Calculated properties

BiSb₇Te₁₂ (space group C2/m, #12), Sn on the Sb site, site 8j at 0.15 0.38 0.19 / HSE06 / acceptor ionization energy (0/-): 0.00 eV / (0/-) CTL below the CBM: 0.48 eV
GaAlN₂ (space group Pmc2₁, #26), interstitial H atom / DD-RSH-CAM / (+/-) CTL above the VBM: 3.60 eV / (+/-) CTL below the CBM: 1.43 eV
monoclinic Ga₂O₃, complex of Sn on the Ga site and Hf on the Ga site / HSE06 (remark: at or just beyond a band edge in HSE06) / (2+/0) CTL above the VBM: 4.31 eV / (2+/0) CTL below the CBM: -0.12 eV
amorphous Sc2O3, Nb on Sc's site, mean over sites / r2SCAN (remark: the same calculation in HSE06 failed its lab check; a learned potential made the glass) / (2+/+) CTL above the VBM: 2.91 eV / (+/0) CTL above the VBM: 3.43 eV / acceptor ionization energy (0/-): 3.82 eV
Bi2Ti4O11 (space group C2/c), interstitial O / r2SCAN with HSE06 band edges / (4+/3+) CTL above the VBM: 0.28 eV / (4+/3+) CTL below the CBM: 3.32 eV
SiS₂ (space group P2₁/c, #14), Mn on the Si site / r2SCAN+rVV10 with HSE06 band edges / acceptor ionization energy (0/-): 1.77 eV / (0/-) CTL below the CBM: 2.31 eV / (-/2-) CTL above the VBM: 3.00 eV / (-/2-) CTL below the CBM: 1.08 eV
Zn₃Se₂S (space group Cc, #9), S-on-Zn antisite defect, site 4a at 0.02 0.42 0.01 / HSE06 / (2+/+) CTL above the VBM: 0.09 eV / (2+/+) CTL below the CBM: 2.58 eV / (+/0) CTL above the VBM: 0.49 eV / donor ionization energy (+/0): 2.18 eV / acceptor ionization energy (0/-): 1.67 eV / (0/-) CTL below the CBM: 1.00 eV
rhombohedral SmOF, C on the O site / HSE06 (remark: further charges may be stable; 4f levels left out) / (4+/2+) CTL above the VBM: 2.69 eV / (4+/2+) CTL below the CBM: 3.55 eV / (2+/+) CTL above the VBM: 3.13 eV / (2+/+) CTL below the CBM: 3.11 eV / (+/-) CTL above the VBM: 3.36 eV / (+/-) CTL below the CBM: 2.88 eV
yavapaiite-type BaGe(PO4)2 (space group C2/m), K on Ba's site / r2SCAN with HSE06 band edges (remark: further charges may be stable) / acceptor ionization energy (0/-): 1.31 eV / (0/-) CTL below the CBM: 5.23 eV
TmAgSe₂ (space group P2₁2₁2₁, #19), Mg on the Tm site / HSE06 (remark: 4f levels left out) / acceptor ionization energy (0/-): 0.03 eV / (0/-) CTL below the CBM: 2.02 eV
anatase TiO₂, C on the O site / r2SCAN with HSE06 band edges (remark: further charges may be stable) / (4+/2-) CTL above the VBM: 3.04 eV / (4+/2-) CTL below the CBM: 0.60 eV
4H-SiC (space group P63mc), Al on Si's site next to interstitial O / HSE06 / (+/0) CTL above the VBM: 0.32 eV / donor ionization energy (+/0): 2.82 eV / acceptor ionization energy (0/-): 1.43 eV / (0/-) CTL below the CBM: 1.71 eV / (-/3-) CTL above the VBM: 2.93 eV / (-/3-) CTL below the CBM: 0.21 eV
bixbyite In₂O₃, complex of Zn on the In site and Al on the In site / PBE0 / acceptor ionization energy (0/-): 1.48 eV
a-Zr₁₈.₁₈Al₁₈.₁₈O₆₃.₆₄, Rh on the Al site, mean over sites / HSE06 (remark: this method failed its lab check; a learned potential made the glass) / (+/0) CTL above the VBM: 1.53 eV / donor ionization energy (+/0): 3.74 eV / acceptor ionization energy (0/-): 2.74 eV / (0/-) CTL below the CBM: 2.53 eV / (-/2-) CTL above the VBM: 3.68 eV / (-/2-) CTL below the CBM: 1.60 eV
HfS₂ (space group R3̄m, #166), Sc on the Hf site / r2SCAN+rVV10 with HSE06 band edges / acceptor ionization energy (0/-): 0.03 eV
wurtzite AlN, Cr on the Al site / r2SCAN with HSE06 band edges / (3+/2+) CTL above the VBM: 0.17 eV / (3+/2+) CTL below the CBM: 5.42 eV / (2+/+) CTL above the VBM: 0.64 eV / (2+/+) CTL below the CBM: 4.96 eV / (+/0) CTL above the VBM: 2.90 eV / donor ionization energy (+/0): 2.70 eV
InBr3 (space group R-3), interstitial In / HSE06 (remark: further charges may be stable) / (3+/+) CTL above the VBM: 1.77 eV / (3+/+) CTL below the CBM: 2.03 eV / (+/-) CTL above the VBM: 3.24 eV / (+/-) CTL below the CBM: 0.56 eV
Ca2ZrTiSi2O10 (space group P-1), Al on Zr's site / r2SCAN with HSE06 band edges / (+/0) CTL above the VBM: 0.97 eV / donor ionization energy (+/0): 4.04 eV / acceptor ionization energy (0/-): 1.37 eV / (0/-) CTL below the CBM: 3.64 eV
Ca2Al2O5 (space group Fmmm), Ca on Al's site, site 8g at 0.32 0 0 / r2SCAN with HSE06 band edges (remark: further charges may be stable) / acceptor ionization energy (0/-): 1.31 eV / (0/-) CTL below the CBM: 3.85 eV
Cu₂ZnSiSe₂S₂ (space group C2, #5), N on the S site / HSE06 (remark: further charges may be stable) / acceptor ionization energy (0/-): 0.54 eV / (0/-) CTL below the CBM: 1.51 eV
Cd₄TeSeS₂ (space group I4̄2m, #121), Fe on the Cd site / r2SCAN+rVV10 with HSE06 band edges / (+/0) CTL above the VBM: 0.75 eV / donor ionization energy (+/0): 0.84 eV
ErPO₄ (space group I4₁/amd, #141), F on the O site / DD-RSH-CAM (remark: 4f levels left out) / (+/-) CTL above the VBM: 6.33 eV / (+/-) CTL below the CBM: 3.78 eV
Na₄CdU₃N₈ (space group R3̄m, #166), Cd-on-U antisite defect / HSE06 / (2-/3-) CTL above the VBM: 0.64 eV / (2-/3-) CTL below the CBM: 1.63 eV / (3-/4-) CTL above the VBM: 0.99 eV / (3-/4-) CTL below the CBM: 1.28 eV
AgCd2InS4 (space group I-42m), Tm on Cd's site / r2SCAN+rVV10 with HSE06 band edges (remark: 4f levels left out) / (+/0) CTL above the VBM: 1.74 eV / donor ionization energy (+/0): 0.02 eV